According to r2SCAN meta-GGA, Au2 Cd1 Ge1 Se2 Te2 (Fmm2, No. 42) (cell parameters taken from Ag₂CdGeSe₂Te₂) has an electronic DOS in a window of about ±0.2 eV centered on the Fermi energy of 0.079 states/eV per atom.
According to GGA-PBEsol, NiAs-type PtSn (P6₃/mmc, No. 194) has an electronic DOS in a window of about ±0.2 eV centered on the Fermi energy of 0.364 states/eV per atom, an average band velocity magnitude at EF of 9.804 10⁵ m/s, a VRH shear modulus G of 47.69 GPa, an E_VRH of 129.2 GPa, a single-crystal elastic constant C11 of 186.9 GPa and a single-crystal elastic constant C12 of 136.7 GPa.
At the SCAN+rVV10 level, C1 Hf2 N1 Nb1 (R3m, No. 160) shows an electronic DOS in a window of about ±0.2 eV centered on the Fermi energy of 0.225 states/eV per atom.
At the MS2 level, Al5 Cu1 Ti2 (Cmmm, No. 65) shows an electronic DOS in a window of about ±0.2 eV centered on the Fermi energy of 0.329 states/eV per atom.
According to r2SCAN meta-GGA, Mo2 S6 Ti1 (P3̄1m, No. 162) (cell parameters taken from Hf₂TiS₆) has an electronic DOS in a window of about ±0.2 eV centered on the Fermi energy of 0.477 states/eV per atom, a spin polarization near EF of 98.72 % and a largest single-site spin moment (m_max) of 1.740 μB.
According to HSE06 hybrid DFT, Al1 Cr1(110) surface (Imma, No. 74) (3.7 Å slab) has an electronic DOS in a window of about ±0.2 eV centered on the Fermi energy of 0.525 states/eV per atom.
At the r2SCAN meta-GGA level, the (11-20) surface of ZrNb2WN4 (P3m1) (7.4 Å film) shows an electronic DOS in a window of about ±0.2 eV centered on the Fermi energy of 0.392 states/eV per atom.
At the DFT-LDA level, Al2 Fe1 Mn1 Pt2 Ti2 (P4̄m2, No. 115) shows an electronic DOS in a window of about ±0.2 eV centered on the Fermi energy of 0.390 states/eV per atom, a spin polarization near EF of 28.83 %, a largest single-site spin moment (m_max) of 0.953 μB, a magnetocrystalline anisotropy energy (MAE, easy axis positive) of -0.016 meV/atom, a volumetric magnetocrystalline anisotropy Kmc (positive for easy axis, negative for easy plane) of -0.195 MJ/m³ and an atomic orbital magnetic moment (most magnetic element) of -0.013 μB.